First-principles data

compound, space group, system, method, result, experiment
C20Cl14N4, P-1, at 3 GPa, r2SCAN, electron effective mass m* 1.88 m_e, -
Ca₂Si₃S, "R3̄m, #166", -, r2SCAN, net magnetization 0.00 μB/atom, -
MgNiSi2, P21/m, -, r2SCAN, superconducting Tc (mu* = 0.10) 0.32 K; superconducting Tc (mu* = 0.16) 0.00 K, -
LaPbO, "P4/nmm, #129", -, r2SCAN, volume per atom 24.3 Å³/atom, -
CdCaRb₂As₂, "P4̄m2, #115", -, r2SCAN+rVV10 shifted to the HSE06 gap, "calculated absorption onset energy minus bandgap 0.12 eV; threshold energy for direct absorption of 10 per micrometer 2.41 eV; direct contribution to the absorption coefficient at 589 nm 6.7 per μm; ideal solar cell efficiency η (thickness L = 0.5 μm, direct absorption) 29.0 %", -
BN(110) [F4̄3m]/AgScSe₂(101̄2) [P3̄m1] junction, -, -, r2SCAN+rVV10, work of separation W_sep 0.48 J m⁻²; shortest distance across the interface 2.22 Å; interface dipole (ID) -0.16 eV, -
FeMgAgF₆, "P3̄1c, #163", -, HSE06, calculated smallest valence-to-conduction band separation at the same k-point 3.79 eV; density 3.94 g/cm3; signed distance to the hull of all other phases (positive above) 20 meV/atom, -
MnRbCs₂Cl₆, "I4/mmm, #139", -, r2SCAN+U+rVV10, spontaneous magnetization 0.15 T, -
Li₂Pd(OH)₆·2H₂O, "P2₁/c, #14", -, r2SCAN+rVV10, energy above the ground-state hull 0.0 meV/atom; atomization energy per atom 3.75 eV/atom; density 2.75 g/cm3, -
ZrS₂ (zirconium disulfide), "Fd3̄m, #227", -, HSE06, calculated energy band gap 1.25 eV, ZrS2 (P-3m1): band gap 1.7 eV
Cu₃Sn(001) [Pmmn]/TiN(100) [Fm3̄m] junction, -, -, r2SCAN+rVV10, work of separation W_sep 1.17 J m⁻²; shortest distance across the interface 2.09 Å; contact potential Vc 1.74 eV, -
GaNiNd, "Pnma, #62", -, r2SCAN, DOS at EF 0.63 per eV per atom, -